r²SCAN predicts that Sn$_{3}$PbSrCs$_{2}$ (space group Pmn2$_{1}$) has a volume of the conventional unit cell (14 atoms) of 605.1 Å³.
PBE+U gives PbGeTi$_{2}$O$_{6}$ (space group I4mm) a conventional cell volume of 280.0 Å³, a number of formula units Z of 2 and a volume per atom of 14.00 Å³.
r2SCAN+rVV10 gives half-Heusler FeTiTe a unit cell volume (Z = 4) of 198.4 Å³ and a volume per atom of 16.53 Å³.
OFR2 gives Nb (space group Fd-3m) a conventional cell volume of 441.5 Å³ and a number of atoms in the cell of 24.
HSE06 predicts that MnScNa$_{2}$Se$_{4}$ (space group P2/m) has a cell volume of 179.8 Å³ and a number of atoms in the cell of 8.
r2SCAN+D3(BJ) gives P$_{2}$O$_{3}$ (space group P2$_{1}$/m) a volume of the conventional unit cell (Z = 4) of 293.3 Å³ and a volume per atom of 14.67 Å³.
PBEsol predicts that MoW (space group Cmmm) has a cell volume of 62.04 Å³ and a number of formula units Z of 2.
BLYP gives PtGe (space group P4/nmm) a unit cell volume of 72.57 Å³, a number of formula units Z of 2 and a volume per atom of 18.14 Å³.
PET-MAD-S 1.6 (machine-learned potential) gives Mo$_{8}$W$_{3}$Ta (space group Immm) a volume of the unit cell of 383.8 Å³ and a number of atoms in the cell of 24.
PBEsol predicts that Ce2GaSb4As (space group I4mm) has a cell volume (16 atoms) of 377.6 Å³.
HSE06 gives NbCoCu4 (space group F-43m) (remark: doubtful: a missing or small moment may come from starting with too little spin, or none) a volume of the conventional unit cell (24 atoms) of 297.6 Å³.
HSE06 predicts that NbMo4 (space group R-3m) has a unit cell volume (hexagonal axes, Z = 3) of 237.0 Å³.